DFT results

Within r2SCAN+rVV10, Zn$_2$Ni$_2$TiSiO$_8$ (Imm2) is found to have a unit cell volume (Z = 2) of 277.6 Å³.

Within rVV10, HfTa2SnSe8 (P2/m) is found to have a unit cell volume (Z = 1) of 307.9 Å³.

the tantalum silver nitride Ta$_3$Ag$_2$N (P4$_1$32) was studied in r²SCAN, where its unit cell volume equals 357.1 Å³ and its number of atoms in the cell equals 24.

Within r2SCAN+rVV10, P2O2Te (P1) is found to have a unit cell volume (Z = 14) of 1330 Å³.